First-principles data

Rb5GeP3 (#62) was studied in r²SCAN+rVV10 shifted to the HSE06 gap, where its calculated blueshift of the absorption onset from the bandgap equals 0.26 eV, its E_onset (direct absorption, α = 10/μm) equals 2.27 eV, its coefficient of direct absorption for 589 nm light equals 9.3 per μm and its ideal PCE at 0.5 μm absorber thickness (direct transitions only) equals 22.9 %.
Within PET-OMat-S (machine-learned potential), KAgSe (#63) is found to have a lowest zone-center optical phonon frequency (negative if imaginary) of 40.47 cm^-1.
BaDyFe4O7 (#1) was studied in r²SCAN+U, where its shear modulus G equals 34.2 GPa, its elastic modulus (E) equals 93.1 GPa, its Poisson ratio equals 0.36, its crystal density equals 5.85 g/cm3, its hydrostatic bulk modulus equals 108 GPa and its AU equals 0.58.
Within r²SCAN, CuAuZn (#107) is found to have an ε2 at 0.5 eV excluding the intraband (Drude) term of 14, an ε2 at 0.75 eV excluding the intraband (Drude) term of 14, an ε2 at 1 eV excluding the intraband (Drude) term of 17, an ε2 at 1.25 eV excluding the intraband (Drude) term of 14, an ε2 at 1.5 eV excluding the intraband (Drude) term of 7.5 and an ε2 at 2 eV excluding the intraband (Drude) term of 4.4.
Na2ScO6Br (#148) (with the lattice vectors of Na2ScO6I) was studied in GGA-PBEsol, where its lowest zone-center optical phonon frequency (negative if imaginary) equals 76.56 cm^-1.
Ca4La4Sb3As (#38) was studied in GGA-PBEsol, where its V/N equals 29.6 A^3/atom.
AlCrGeO6 (#102) was studied in HSE, where its largest magnitude of the magnetisation integrated over one Cr-centred atomic sphere equals 1.13 μB.
Within r²SCAN+U+rVV10 shifted to the HSE06 gap, CsBaFe2Br8 (#1) is found to have a static refractive index n(0) of 1.85, an optical dielectric constant of 3.42, a refractive index at 589 nm of 1.96, a Δn(λ → ∞) of 0.061, a birefringence Δn at 589 nm of 0.096 and an E_onset (direct absorption, α = 1/μm) of 1.49 eV.
Within vdW-DF3-opt1, an YSbS3(010) slab (#11) (slab thickness = 6.1 Å) is found to have a surface ionization potential (IP) of 5.68 eV.
Within r²SCAN+rVV10, C14H20N6NiS4 (P-1) is found to have a VB1–VB2 splitting of 0.86 eV.
CdHg2ZnS4 (P3m1) was studied in GGA-PBEsol, where its bulk modulus K equals 63 GPa.
SbAs3Te6 (#11) was studied in r²SCAN+rVV10, where its crystal density equals 5.90 g/cm3, its energy relative to the most stable decomposition products equals 31 meV atom⁻¹ and its crystal binding energy relative to isolated atoms equals 2.71 eV/atom.
Electrons as charge carriers in lanthanum polyphosphate (#20) was studied in r²SCAN+SOC (remark: The electrons are so heavy that they may hop rather than move in bands, which the calculation assumes), where its maximum PF/τ at 300 K equals 1.8 ×10¹⁰ W/(m K² s), its maximum PF/τ at 600 K equals 1.2 ×10¹⁰ W/(m K² s) and its maximum PF/τ at 900 K equals 0.89 ×10¹⁰ W/(m K² s).
In4AtBr3 (#65) was studied in HSE, where its calculated VBM–CBM gap equals 1.26 eV.
Within r²SCAN, CdCN3H6I3 (#9) is found to have a powder d_eff of 2.42 pm/V, a max. d_SHG (all polarizations parallel) of 4.20 pm/V and a Miller's delta of 0.181 pm/V.
V2CoRh6 (Fmmm) was studied in r²SCAN, where its shear modulus G equals 113 GPa, its elastic modulus (E) equals 295 GPa, its Poisson ratio equals 0.30, its crystal density equals 10.8 g/cm3, its hydrostatic bulk modulus equals 248 GPa and its AU equals 0.70.